Calculations on holes in Nb2S9 in P-1 with HSE06 with spin–orbit coupling yield a Seebeck coefficient at 900 K (doping 1e+18 per cm³) of 717 μV/K, a Seebeck coefficient at 900 K (doping 1e+19 per cm³) of 519 μV/K, a Seebeck coefficient at 900 K (doping 1e+20 per cm³) of 320 μV/K and a Seebeck coefficient at 900 K (doping 1e+21 per cm³) of 120 μV/K.